orthorhombic Sc3NSe [Cmcm] by HSE06 -> calculated Eg 0.0 eV
HfTa2N [P4/nmm], at 4 GPa by r²SCAN -> lowest zone-centre optic mode frequency (negative when imaginary) 75.33 cm⁻¹
monoclinic NaTcH2Cl8 [C2/m] by r²SCAN+rVV10 -> principal component of the electric field gradient at the sodium site -0.39 ×10²¹ V/m², Na quadrupolar asymmetry parameter ηQ 0.41, magnitude of the Na quadrupole coupling constant 0.979 MHz, highest zero-field quadrupole resonance frequency of the Na nuclei 0.503 MHz, principal component of the electric field gradient at the technetium site -5.83 ×10²¹ V/m², Tc quadrupolar asymmetry parameter ηQ 0.27
tetragonal Zr-Co-In compound ZrCoIn5 [P4/mmm] by r²SCAN -> volume-normalized absorption cross section of a small nanosphere in water (400–700 nm) 11 μm²/μm³, volume-normalized absorption cross section of a small nanosphere in water (700–1350 nm) 5.4 μm²/μm³
tetragonal Ca-Al-Y-Zn compound CaAlYZn [P4mm] by PET-OMat-S (machine-learned potential) -> lowest zone-centre optic mode frequency (negative when imaginary) 116.4 cm⁻¹
Ca2PdO4 [Pbam], (010) surface, ending in O over Pd, from the bulk band edges by r²SCAN -> surface electron affinity 5.4 eV
tetragonal Mg-Hf-Zn compound MgHf4Zn [P4/mmm] by r²SCAN -> N(EF) 0.72 per eV per atom
cubic Ru-Pt-Zn-Al compound RuPtZnAl [F-43m] by r²SCAN -> minimum Pt–Al interatomic distance 2.60 Å, minimum Ru–Zn interatomic distance 2.60 Å
tetragonal Sc4InN5 (scandium indium nitride) [I4/m] by LDA -> calculated minimum vertical band gap 1.391 eV
rhombohedral NaTlCa2Br6 (sodium thallium calcium bromide) [R3] by r²SCAN+rVV10 -> V/N 33 Å³ per atom
SiB3(100) covered by Zn2SnO4(001) [spinel (100)], lattice match 4 by r²SCAN+rVV10 -> work per unit area to separate the interface into two free surfaces 3.88 J/m², smallest cross-interface atomic separation 1.42 Å
orthorhombic dizinc titanate [Imma] by r²SCAN+rVV10 -> calculated minimum vertical band gap 2.058 eV [lab value: Zn2TiO4 (cubic inverse spinel, Fd-3m): optical gap 3.44 eV (direct Tauc plot, phase assigned within multiphase powder, diffuse reflectance Tauc plot)]
trigonal BaTiTeO6 [P312], temp. 600 K by r²SCAN -> κL along a in a single 100 nm grain 2.6 W/m·K, lattice thermal conductivity along the b axis within a single 100 nm grain 2.6 W/m·K, c-axis κph within one 100 nm crystallite 1.4 W/m·K
triclinic BaV3O8 (barium vanadium oxide) [P-1] by r²SCAN+U and HSE06 -> ε_inf 4.47, ε_ionic 19.8, real part of the refractive index 2.12, linear birefringence 0.175, below-gap reflectance 0.128, αe 20.5 Å³ per formula unit
monoclinic Ti-Cu-Zn compound Ti3Cu2Zn [P2/m] by r²SCAN -> (ρλ)_max (worst transport axis) 26.1 ×10⁻¹⁶ Ω m², transport spin polarization -17 %
monoclinic pentavanadium octasulfide [C2/m] by r²SCAN+rVV10 -> net magnetic moment μ 0.0 μB per atom
AgRe8Te8Se8Cl31 [P1] by HSE06+D3 -> formation energy per atom -0.6 eV per atom
tetragonal In-Ni-Cu-Sn compound InNiCu2Sn8 [I4/mmm] by PBEsol -> lowest zone-centre optic mode frequency (negative when imaginary) 46.96 cm⁻¹
tetragonal Zr-Mn-Rh compound Zr2MnRh [P4/mmm] by r²SCAN -> net magnetic moment μ 0.5 μB per atom
MgRh on β-Ga2O3(100) by r²SCAN with HSE06 band edges (remark: this method failed its lab check) -> electron injection barrier 0.04 eV, hole injection barrier 4.15 eV
FeAlSi [I4mm] by r²SCAN -> shear modulus G 105 GPa, E 259 GPa, Poisson ratio 0.24, D_calc 5.08 g cm⁻³, bulk modulus of elasticity 164 GPa, universal anisotropy 1.4
monoclinic titanium trisulphide [P2_1/m] by vdW-DF3-opt2 -> formation energy per atom -1.1 eV per atom
TiWCr2 [Fm-3m] by r²SCAN -> μ_Ti -0.20 μ_B, μ_W -0.48 μ_B, μ_Cr 1.25 μ_B
melt-quenched amorphous Ga13Ge25Se62 by r²SCAN+rVV10 (remark: a learned potential made the glass) -> material density 4.48 g cm⁻³